DFT results

Within HSE06, monoclinic Bi4Ti3O12 is found to have a calculated min. direct gap of 3.98 eV, a calculated SOC-corrected band gap of 3.42 eV and a calculated smallest direct gap including spin–orbit coupling (SOC) of 3.57 eV. Measurements on Bi4Ti3O12 (phase not stated) find a band gap of 2.9 eV (photocatalyst sample).

rhombohedral SbRhF6 (R-3) was studied in MS-PBEl, where its volume per atom equals 16.4 Å³ per atom.

triclinic Li2Mg2Si4O11 (P-1) was studied in r²SCAN, where its square root of the per-axis mean-square displacement (MSD) of Li at 298 K equals 0.146 Å, its square root of the per-axis mean-square displacement (MSD) of Mg at 298 K equals 0.083 Å, its square root of the per-axis mean-square displacement (MSD) of Si at 298 K equals 0.068 Å and its square root of the per-axis mean-square displacement (MSD) of O at 298 K equals 0.090 Å.

A neutral Cu interstitial in In2MnZr2S6 (C2/m) (33-atom cell) was studied in r2SCAN+rVV10 (remark: not the ground state), where its M_tot per cell equals 14.05 μ_B and its maximum site-projected spin moment equals 4.406 μ_B.

triclinic Ag2PbAuCl6 (silver lead gold chloride) (P-1) was studied in r2SCAN+rVV10, where its average electron effective mass equals 8.80 m0.

The (010) facet of monoclinic TiCoSi (titanium cobalt silicide) (P21/m) (3.6 Å film) was studied in PBEsol, where its net spin moment equals 0.08 μB per atom.

Within r²SCAN, Chevrel-phase SmMo6S8 is found to have a density of states at the Fermi level of 0.38 per eV per atom.

triclinic C12H8F12I2N2 (P-1) was studied in r2SCAN+rVV10, where its 2p-projected electron count per C site in the occupied bands equals 2.3, its occupied C 2p band center relative to the valence band maximum equals -5.18 eV, its 1s-projected electron count per H site in the occupied bands equals 0.7, its occupied H 1s band center relative to the valence band maximum equals -4.25 eV, its 2p-projected electron count per N site in the occupied bands equals 3.6 and its occupied N 2p band center relative to the valence band maximum equals -2.22 eV.

Within r²SCAN, trigonal NaScMo2O8 (sodium scandium molybdenum oxide) (P-3m1) is found to have a volume per atom of 15.5 Å³ per atom.

tetragonal Au5Mn2Sb (gold manganese antimonide) (I4/mmm) was studied in LDA (remark: doubtful: it includes the strain energy of another functional's geometry), where its enthalpy of formation equals 0.18 eV atom⁻¹.

Within r2SCAN+rVV10, orthorhombic Cs2TiTeSe2 (Cmcm) is found to have an average Bader charge of Cs of 0.78 e, an average Bader charge of Ti of 1.66 e, an average Bader charge of Te of -1.07 e and an average Bader charge of Se of -1.08 e.

Within PBEsol, Co4Rh (I4/m) is found to have a N(E) within ~0.2 eV of E_F of 1.313 states/eV per atom, an electron spin polarization in an energy window around E_F of -50.02 %, a maximum site-projected spin moment of 1.702 μ_B, a magnetocrystalline anisotropy energy (MAE, easy axis positive) of -0.018 meV/atom, a uniaxial magnetocrystalline anisotropy constant K_u (positive for easy axis) of -0.259 MJ/m³ and an atomic orbital magnetic moment (most magnetic element) of 0.075 μ_B.

Within HSE06, triclinic TlCrSn2Cl8 (thallium chromium tin chloride) (P-1) is found to have a calculated energy gap of 2.85 eV.

Within r2SCAN+D3(BJ), S-site As in rhombohedral CsAcS2 (cesium actinium sulfide) (R-3m) (1 in 14) is found to have an energy of substitution of 3.46 eV.

tetragonal CdZnPb2As4 (cadmium zinc lead arsenide) (I-4) was studied in r2SCAN+rVV10, where its net spin moment equals 0.00 μB per atom.

Within PBEsol, Ti-site Li in AlB2-type TiB2 (P6/mmm) (1 in 8) is found to have an energy of substitution of 3.71 eV.